{"formula": "tetragonal AgAlPo2", "sg": "I-42d", "xc": "HSE06+D3", "remark": "with spin-orbit coupling", "energy above competing phases [meV/atom]": 78}